Computed values

r²SCAN predicts that Fe on the Ge site (Fe(Ge)) in Zr3GeO8 (I-42m) (1 in every 4 substituted) has a M_tot per cell of 4 μB and a maximum local spin moment of 3.181 μB. HSE predicts that the neutral Co vacancy (V(Co)) in CoSeBr (Pmmn) (24-atom supercell) has a M_tot per cell of 0.976 μB and a maximum local spin moment of 1.572 μB.